Calculated properties

PBEsol+DMFT gives VRuNi2 [P4/mmm] a γ of 14.732 mJ/(mol K²).
DFT-r2SCAN predicts that Hf₂NiPd₃ intermetallic [P4mm, no. 99] has an energy above hull (E_hull) of 66 meV/atom, a cohesive energy (E_coh) of 5.63 eV per atom, a DOS at EF of 0.64 per eV per atom, a γ_band of 9.06 mJ/(mol K²), a calculated density of 12.6 g/cm³ and a formation energy with SOC of -0.691 eV per atom.
DFT-PBEsol predicts that Nb3Ir [Pm-3n] has a mean coefficient of linear thermal expansion at T = 300 K of 5.413 10⁻⁶/K, a Grüneisen γ(300 K) of 1.621, a constant-pressure heat capacity at 300 K of 97.16 J/(mol K) and a S_298.15 of 133.52 J/(mol K).
DFT-r2SCAN predicts that Ag₃Cl₂F₃ [Cm, no. 8] has an energy above hull (E_hull) of 39 meV/atom, a cohesive energy (E_coh) of 2.71 eV per atom, a DOS at EF of 0.40 per eV per atom, a γ_band of 7.60 mJ/(mol K²) and a calculated density of 4.71 g/cm³.
DFT-r2SCAN gives zirconium copper antimonide (Zr₅CuSb₃) [P6₃/mcm, no. 193] a 50 K vibrational entropy of 27.9 J/(mol K), a 100 K vibrational entropy of 104.4 J/(mol K), a 200 K vibrational entropy of 229.5 J/(mol K), a 298 K vibrational entropy of 313.2 J/(mol K), a 600 K vibrational entropy of 466.2 J/(mol K) and a 1000 K vibrational entropy of 579.6 J/(mol K).
self-consistent phonons (a learned potential corrected by r²SCAN+U, on DFT's structure as the potential relaxed it when warm) gives Cu₂VO₃(AsO₄) [Cc, no. 9] (temperature: 300) a vibrational entropy S_vib at 300 K from SCPH with an r2SCAN+U-corrected potential of 224 J/(mol K) and an anharmonicity measure σ without zero-point motion at 300 K from SCPH with an r2SCAN+U-corrected potential of 0.54.
DFT-r2SCAN gives ScCrPt₆ intermetallic [P4/mmm, no. 123] an energy above hull (E_hull) of 17 meV/atom, a cohesive energy (E_coh) of 5.91 eV per atom, a DOS at EF of 1.06 per eV per atom, a γ_band of 20.08 mJ/(mol K²), a calculated density of 17.17 g/cm³ and a formation energy with SOC of -0.686 eV per atom.
PBEsol+DMFT gives Nb4CN3 [Cmm2] a γ of 9.224 mJ/(mol K²).
PBEsol+DMFT predicts that the (110) face of YPdNiIn intermetallic [F4̄3m, no. 216] (d_slab = 7.0 Å) has a γ of 7.496 mJ/(mol K²).
DFT-r2SCAN gives actinium plutonium nitride (AcPu₂N₄) [Fd3̄m, no. 227] an energy above hull (E_hull) of 1 meV/atom, a cohesive energy (E_coh) of 5.55 eV per atom, a DOS at EF of 0.23 per eV per atom, a γ_band of 3.78 mJ/(mol K²), a calculated density of 10.34 g/cm³ and a formation energy with SOC of -1.443 eV per atom.
r²SCAN+DMFT at 600 K with a fixed double counting gives TiVGeC [P6₃mc, no. 186] (double counting: fixed, bands: r2scan, kelvin: 600) a relative DMFT spectral weight of the magnetic ions at the poorer gap edge (taken as 0 for no gap or a gap set by a wide band) of 0.00 % and an electronic heat capacity coefficient by DMFT of 11.00 mJ/(mol K²).
DFT-r2SCAN gives ScTa₃Mn₈ intermetallic [Cm, no. 8] an energy above hull (E_hull) of 46 meV/atom, a cohesive energy (E_coh) of 4.54 eV per atom, a DOS at EF of 0.68 per eV per atom, a γ_band of 19.3 mJ/(mol K²), a calculated density of 9.66 g/cm³ and a formation energy with SOC of -0.063 eV per atom.
DFT-r2SCAN predicts that Sc₂Au₆In intermetallic [C2/m, no. 12] has an energy above hull (E_hull) of 48 meV/atom, a cohesive energy (E_coh) of 4.06 eV per atom, a DOS at EF of 0.31 per eV per atom, a γ_band of 6.66 mJ/(mol K²), a calculated density of 13.77 g/cm³ and a formation energy with SOC of -0.626 eV per atom.
r²SCAN+rVV10 predicts that Ca2CuO2Br2 [I4/mmm] has a molar heat capacity at constant volume at 50 K of 42.7 J/(mol K), a molar heat capacity at constant volume at 100 K of 93.8 J/(mol K), a molar heat capacity at constant volume at 200 K of 138.6 J/(mol K), a molar heat capacity at constant volume at 298 K of 154.7 J/(mol K), a molar heat capacity at constant volume at 600 K of 168.7 J/(mol K) and a molar heat capacity at constant volume at 1000 K of 172.2 J/(mol K).
r²SCAN+rVV10 predicts that SiCaMgBON glass (25.9 at.% Si, 6.4 at.% Ca, 5.5 at.% Mg, 4.7 at.% B, 31.7 at.% O and 25.9 at.% N) (remark: a learned potential made the glass) has a vibrational entropy at 300 K of 1.64 k_B per atom and a zero-point vibrational energy (ZPVE) of 101 meV/atom.
DFT-r2SCAN gives Y₂Cu₂Ga intermetallic [Immm, no. 71] an energy above hull (E_hull) of 38 meV/atom, a cohesive energy (E_coh) of 4.19 eV per atom, a DOS at EF of 0.61 per eV per atom, a γ_band of 7.15 mJ/(mol K²) and a calculated density of 6.36 g/cm³.
r²SCAN+rVV10 predicts that EuLuAuTe3 [P21/m] has an energy above hull (E_hull) of 9 meV/atom, a cohesive energy (E_coh) of 4.36 eV per atom, a DOS at EF of 0.23 per eV per atom, a γ_band of 3.24 mJ/(mol K²), a calculated density of 8.65 g/cm³ and a formation energy with SOC of -1.299 eV per atom.
DFT-r2SCAN gives titanium vanadium nitride (TiV₃N₄) [Pm3̄m, no. 221] an energy above hull (E_hull) of 70 meV/atom, a cohesive energy (E_coh) of 6.16 eV per atom, a DOS at EF of 0.49 per eV per atom, a γ_band of 9.20 mJ/(mol K²) and a calculated density of 5.84 g/cm³.
DFT-r2SCAN predicts that calcium zirconium borate (CaZr(BO3)2) [R3̄, no. 148] has a 50 K vibrational entropy of 7 J/(mol K), a 100 K vibrational entropy of 34 J/(mol K), a 200 K vibrational entropy of 99 J/(mol K), a 298 K vibrational entropy of 156 J/(mol K), a 600 K vibrational entropy of 287 J/(mol K) and a 1000 K vibrational entropy of 402 J/(mol K).
DFT-r2SCAN gives CuAgIn intermetallic [Pnma, no. 62] an energy above hull (E_hull) of 72 meV/atom, a cohesive energy (E_coh) of 3.03 eV per atom, a DOS at EF of 0.22 per eV per atom, a γ_band of 1.59 mJ/(mol K²) and a calculated density of 9.37 g/cm³.
DFT-r2SCAN gives Rb2YNp3O12 [C2/m] an energy above hull (E_hull) of 55 meV/atom, a cohesive energy (E_coh) of 5.86 eV per atom, a DOS at EF of 0.59 per eV per atom, a γ_band of 25.0 mJ/(mol K²), a calculated density of 5.69 g/cm³ and a formation energy with SOC of -2.978 eV per atom.
r²SCAN+rVV10 predicts that indium zinc tungsten oxide glass (Zn/(In+Zn+W) = 0.26, W/(In+Zn+W) = 0.19) (remark: a learned potential made the glass) has a vibrational entropy at 300 K of 2.73 k_B per atom and a zero-point vibrational energy (ZPVE) of 63.5 meV/atom.
DFT-r2SCAN gives NbCoCuAl intermetallic [F4̄3m, no. 216] an energy above hull (E_hull) of 110 meV/atom, a cohesive energy (E_coh) of 4.92 eV per atom, a DOS at EF of 0.11 per eV per atom, a γ_band of 1.00 mJ/(mol K²) and a calculated density of 7.49 g/cm³.
DFT-PBEsol gives Ta₃Au intermetallic [P4/mmm, no. 123] a lowest optical phonon frequency at Γ (imaginary shown as negative) of 104.7 1/cm, a mean coefficient of linear thermal expansion at T = 300 K of 7.537 10⁻⁶/K, a Grüneisen γ(300 K) of 2.031, a constant-pressure heat capacity at 300 K of 100.68 J/(mol K) and a S_298.15 of 166.72 J/(mol K).